HSE06 predicts that RbAgH2Br4 (I222) has a calculated least direct gap of 4.48 eV and a calculated band gap with spin-orbit coupling of 4.26 eV. r2SCAN predicts that Ca3ZrSi2O9 (P21/c, #14) has a hole mass (at 17° from the normal to the bc plane) of 3.0 m_e, a hole mass (at 17° from c) of 7.2 m_e and a hole mass (along b) of 8.9 m_e. r2SCAN + SOC gives C14H19N (P-1, #2) a valence spin splitting of 0.00 meV, a valence spin splitting coefficient α of 0.00 eV Å, a conduction spin splitting of 0.00 meV and a conduction spin splitting coefficient α of 0.00 eV Å. r2SCAN predicts that Li2BaSrSb2 (P-3m1) has a lowest optical phonon at the zone centre (negative if imaginary) of 71.03 cm⁻¹. HSE06 gives Cs2PbBrI3 (Immm, #71) (+0.8% equibiaxial strain in (001)) a calculated smallest direct gap of 2.515 eV. r2SCAN+U predicts that Fe2O3 (Ia-3) has a specific heat at 300 K of 0.612 J/(g K). r2SCAN + SOC gives electron carriers in Ag2SnTeS2 (Cmc21, #36) (remark: The undoped crystal's own electrons and holes change the coefficient by 10 μV/K or more up to 10¹⁸ per cm³ at 900 K, and the second set's often at heavier doping and lower temperature too. Those values hang on the gap, and on giving electrons and holes the same relaxation time. r2SCAN usually makes a gap too narrow. HSE06 gives these bands a gap of 1.06 eV) a highest power factor over relaxation time (300 K) of 1.2 ×10¹⁰ W/(m K² s), a highest power factor over relaxation time (600 K) of 5.5 ×10¹⁰ W/(m K² s) and a highest power factor over relaxation time (900 K) of 11 ×10¹⁰ W/(m K² s). r2SCAN + SOC gives MgZnPtO4 (Imma, #74) a undoped Seebeck coefficient with scattering by density of states (900 K) of -724 μV/K. r2SCAN gives Ba2NiRhIn4 (Amm2) a states at the Fermi level of 0.50 per eV per atom. r2SCAN predicts that TiGeO4 (P21/c, #14) has a formation energy of -2.53 eV/atom. r2SCAN gives TaZn2 (P63/mmc, #194) a bulk modulus of 168 GPa. r2SCAN+rVV10 and r2SCAN predicts that TlF (Pbcm, #57) has an electron Frohlich coupling of 2.25, an electron polaron binding of 72 meV, an electron polaron mass of 0.59 m_e, a hole Frohlich coupling of 5.90 and a mean longitudinal polar phonon of 31 meV. mBEEF gives RbAgCdTe2 (I-4m2, #119) a formation energy of -0.69 eV/atom. r2SCAN+U gives Ag2CoAlF7 (P-1, #2) an energy above hull of 6 meV/atom and a density of 5.19 g/cm³. r2SCAN predicts that Al6Ge5 (R-3c, #167) has a density of 3.95 g/cm³, an energy above competing phases of 47 meV/atom and a cohesive energy of 3.68 eV/atom. r2SCAN gives Ti2N (Cmcm, #63) a magnetic moment of 0.00 μB/atom.